Calculated properties

1. Pt8Si3 (I4/mmm): r2SCAN net magnetic moment 0.00 μB per formula unit
2. Ca₂Hf₂Ni₁₁Pd (I4/mmm, no. 139): PBEsol (remark: another spin order may be lower) net magnetic moment 1.57 μB per formula unit
3. PbBrCl₃ (C2/m, no. 12): r2SCAN+rVV10 net magnetic moment 0.00 μB per formula unit
4. Hg₂HfI₅Cl (P1, no. 1): vdW-DF3-opt2 net magnetic moment 0.00 μB per formula unit
5. Mg₃FeTe₄ (P-4m2, no. 115): LDA net magnetic moment 0.00 μB per formula unit
6. LaBCrO₅ (P3₁, no. 144): r2SCAN (remark: another spin order may be lower) net magnetic moment 2.0 μB per formula unit
7. Sc5Hg4B8 (P-3m1): r2SCAN net magnetic moment 0.00 μB per formula unit
8. V2WMoS8 (P-6m2): PBE (remark: another spin order may be lower) net magnetic moment 1.67 μB per formula unit
9. KLiF₂ (P4/nmm, no. 129): r2SCAN net magnetic moment 0.00 μB per formula unit
10. MnCuZn₆ (P4/mmm, no. 123): LDA (VWN) net magnetic moment 2.95 μB per formula unit
11. LiMo₈O₁₂(PO₄)₈ (P-1, no. 2): r2SCAN+U (remark: the magnetic order is undecided) net magnetic moment 1.00 μB per formula unit
12. Mn₆PbGe (P4/mmm, no. 123): PBEsol (remark: not the ground state) net magnetic moment 14.10 μB per formula unit
13. ScHfSb (P4/nmm, no. 129): r2SCAN net magnetic moment 0.00 μB per formula unit
14. AlSiTe₃ (P-31m, no. 162): r2SCAN net magnetic moment 0.00 μB per formula unit
15. Ba₃ScSn₂O₉ (P-3m1, no. 164): r2SCAN net magnetic moment 1.00 μB per formula unit
16. NdRuO₃ (Pm-3m, no. 221): LAK (remark: another spin order may be lower) net magnetic moment 5.09 μB per formula unit
17. LiLaSbAs (P4/nmm, no. 129): r2SCAN+rVV10 net magnetic moment 0.00 μB per formula unit
18. ZnV₂P₄O₁₄ (P-1, no. 2): PBEsol+U (remark: another spin order may be lower) net magnetic moment 4.00 μB per formula unit
19. epsilon-FeSi (P2₁3, no. 198): PBE+D3 net magnetic moment 0.00 μB per formula unit
20. Ba₂PdMoO₆ (Fm-3m, no. 225): r2SCAN+U net magnetic moment 0.00 μB per formula unit
21. Sc₇Pd₄₀BeSn₈ (I4/mmm, no. 139): r2SCAN net magnetic moment 0.00 μB per formula unit
22. RbTlBi₂Se₄ (R-3m, no. 166): r2SCAN+rVV10 net magnetic moment 0.00 μB per formula unit
23. Y7Ga16Sb (Amm2): r2SCAN net magnetic moment 0.00 μB per formula unit
24. ScIrS₃ (P2/c, no. 13): r2SCAN+rVV10 net magnetic moment 0.00 μB per formula unit